Computed values

W6PtAg (Pm-3)
functional: PET-OMAD-S (machine-learned potential)
lowest optical phonon at the zone centre (negative if imaginary): 71.10 cm⁻¹

ZrTaW2Si2 (Fmm2)
functional: PET-OMat-S (machine-learned potential)
lowest optical phonon at the zone centre (negative if imaginary): 89.11 cm⁻¹

GeS2 (I-42d)
functional: PBEsol
lowest optical phonon at the zone centre (negative if imaginary): 89.13 cm⁻¹

Ba2IrCu (R3m), under biaxial strain of -1.5% in the (0001) plane
functional: PBEsol
lowest optical phonon at the zone centre (negative if imaginary): 58.89 cm⁻¹

Cu4SiGeSe6 (Cm)
functional: r²SCAN
lowest optical phonon at the zone centre (negative if imaginary): 51.92 cm⁻¹

ZrSi2-type hafnium disilicide
functional: SG4
lowest optical phonon at the zone centre (negative if imaginary): 116.6 cm⁻¹

MgCd6Se6Te (R3m)
functional: PET-OMat-S+D3(BJ) (machine-learned potential)
lowest optical phonon at the zone centre (negative if imaginary): 16.75 cm⁻¹

LiSbAs2 (I-42d)
functional: MACE-MPA-0 (machine-learned potential)
lowest optical phonon at the zone centre (negative if imaginary): 39.14 cm⁻¹

HfZrMo2Ge2 (I4mm)
functional: HISS
lowest optical phonon at the zone centre (negative if imaginary): 109.9 cm⁻¹

In3AlNSb3 (Amm2)
functional: HISS
lowest optical phonon at the zone centre (negative if imaginary): 42.23 cm⁻¹

ZrAg3 (P63/mmc)
functional: HSE06
lowest optical phonon at the zone centre (negative if imaginary): 25.81 cm⁻¹

BaO3 (Aea2)
functional: SevenNet-0+D3(BJ) (machine-learned potential)
lowest optical phonon at the zone centre (negative if imaginary): 36.87 cm⁻¹